Computed values

- KAgPo (space group #129): HSE calculated Eg 0.79 eV
- BaCa6V4O17 (space group #166): HSE calculated Eg 4.08 eV
- AgCu2InF8 (space group #82): r²SCAN calculated Eg 0.46 eV
- Sr4Nb3VO12 (space group #229): HSE calculated Eg 0.00 eV